## alpha-GeSe in Pnma, No. 62, neodymium incorporated on the germanium sublattice
HSE06 results
remark: further charges may be stable; 4f levels left out
(0/1+) level relative to the valence band maximum: 1.36 eV
donor ionization energy (0/1+): 0.00 eV

## orthorhombic Ca2Ge, Na_Ca defect, 4c site (0.02, 0.25, 0.18)
r2SCAN with HSE06 band edges results
acceptor ionization energy (1−/0): 0.01 eV
(1−/0) level's depth below the conduction band minimum: 0.73 eV

## BaNb2O6 in Pbam, #55, V_Nb defect
HSE06 results
(2+/3+) level relative to the valence band maximum: 0.96 eV
(2+/3+) level's depth below the conduction band minimum: 3.12 eV
(2−/0) level relative to the valence band maximum: 2.00 eV
(2−/0) level's depth below the conduction band minimum: 2.08 eV
(5−/2−) level relative to the valence band maximum: 2.00 eV
(5−/2−) level's depth below the conduction band minimum: 2.08 eV

## theta-Al2O3 in C2/m, interstitial Al
HSE06 results
(1+/3+) level relative to the valence band maximum: 4.49 eV
(1+/3+) level's depth below the conduction band minimum: 2.10 eV

## TaOI2 in C2/m, Cl on O's site
DD-RSH-CAM results
remark: further charges may be stable
(0/1+) level relative to the valence band maximum: 1.64 eV
donor ionization energy (0/1+): 0.47 eV
acceptor ionization energy (1−/0): 1.99 eV
(1−/0) level's depth below the conduction band minimum: 0.13 eV

## triclinic NbS3, V_S defect, 2i position, fractional coordinates 0.38, 0.38, 0.19
HSE06 results
(1+/2+) level relative to the valence band maximum: 0.21 eV
(1+/2+) level's depth below the conduction band minimum: 0.88 eV
(0/1+) level relative to the valence band maximum: 0.22 eV
donor ionization energy (0/1+): 0.88 eV

## NaZnP in P4/nmm, Na vacancy
HSE06 results
acceptor ionization energy (1−/0): 0.04 eV
(1−/0) level's depth below the conduction band minimum: 1.73 eV

## 2H-GaP, Mg_Ga defect
HSE06 results
acceptor ionization energy (1−/0): 0.06 eV
(1−/0) level's depth below the conduction band minimum: 2.11 eV
expt.: GaP (F-43m): defect level above the valence band = 0.06 eV (for Mg, acceptor), defect level above the valence band = 60 meV (for Mg, acceptor, Ga site, low temperature)

## a-La2Hf2O7, N_i defect, mean across sites
HSE06 results
remark: this method failed its lab check; a learned potential made the glass
(0/1+) level relative to the valence band maximum: 2.40 eV
donor ionization energy (0/1+): 2.93 eV
acceptor ionization energy (1−/0): 2.50 eV
(1−/0) level's depth below the conduction band minimum: 2.83 eV
(2−/1−) level relative to the valence band maximum: 3.28 eV
(2−/1−) level's depth below the conduction band minimum: 2.06 eV

## sodalite-type Mg4P6N12S, Tb_Mg defect
HSE06 results
remark: 4f levels left out
(0/1+) level relative to the valence band maximum: 5.28 eV
donor ionization energy (0/1+): 1.07 eV

## ordered ZnTe0.125Se0.875 in F-43m, #216, Se_i defect
HSE06 results
remark: further charges may be stable
(0/2+) level relative to the valence band maximum: 0.20 eV
(0/2+) level's depth below the conduction band minimum: 1.87 eV

## Ca6GaN5 in P63/mcm, #193, Ga_N defect, Wyckoff position 6g (0.7, 0, 0.25)
r2SCAN with HSE06 band edges results
remark: further charges may be stable
(2+/3+) level relative to the valence band maximum: 0.75 eV
(2+/3+) level's depth below the conduction band minimum: 0.88 eV

## CaGa2Se4 in Fddd, #70, Se_Ga defect, Wyck. 32h, x/a = 0.08, y/b = 0.3, z/c = 0.25
r2SCAN with HSE06 band edges results
(1+/3+) level relative to the valence band maximum: 0.20 eV
(1+/3+) level's depth below the conduction band minimum: 2.84 eV
(3−/1−) level relative to the valence band maximum: 2.35 eV
(3−/1−) level's depth below the conduction band minimum: 0.68 eV

## m-LaNbO4, La_Nb defect
DD-RSH-CAM results
(1+/2+) level relative to the valence band maximum: 1.82 eV
(1+/2+) level's depth below the conduction band minimum: 4.76 eV
(2−/1−) level relative to the valence band maximum: 2.08 eV
(2−/1−) level's depth below the conduction band minimum: 4.50 eV

## Y3CuSiS7 in P63, #173, Al_Si defect
r2SCAN with HSE06 band edges results
remark: further charges may be stable
acceptor ionization energy (1−/0): 0.40 eV
(1−/0) level's depth below the conduction band minimum: 2.35 eV

## alpha-P3N5 in C2/c, #15, Si_N defect, on the 8f position with (x, y, z) = (0.14, 0.36, 0.9)
HSE06 results
(2+/3+) level relative to the valence band maximum: 0.27 eV
(2+/3+) level's depth below the conduction band minimum: 4.79 eV
(1+/2+) level relative to the valence band maximum: 0.99 eV
(1+/2+) level's depth below the conduction band minimum: 4.07 eV
(0/1+) level relative to the valence band maximum: 1.19 eV
donor ionization energy (0/1+): 3.87 eV